Calculated properties

We ran r²SCAN on Rb2Zn2Si8O19 [C2] and found that its cell volume V (Z = 2) is 852.5 Å³ and its volume per atom is 13.75 Å³.
We ran rigid-ion Morse (force field) on SrCaSn2O6 [I-42m] and found that its unit cell volume (20 atoms) is 258.9 Å³.